r2SCAN+rVV10 run on trirutile NiSb2O6 finished: unit cell volume (18 atoms) = 198.9 Å³
PET-OMat-S (machine-learned potential) run on NaTlFe2Te4 (sodium thallium iron telluride) (space group #5) (remark: doubtful: it relaxed to a cell whose proportions differ from the given one's by over 8%) finished: unit cell volume (16 atoms) = 491.5 Å³